{"compound": "MgBeSi2P4", "space_group": "I-4, no. 82", "method": "HSE06 with spin-orbit coupling", "n-region electron density-of-states mass m_de [m_e]": 0.38, "calculated minimum direct gap minus fundamental gap [eV]": 0.00}